| Compound | Symmetry | Theory | Unit cell volume [Å³] | Number of formula units Z |
|---|---|---|---|---|
| Cu2GaTe2Se | Cc | r2SCAN+rVV10 | 582.0 | 4 |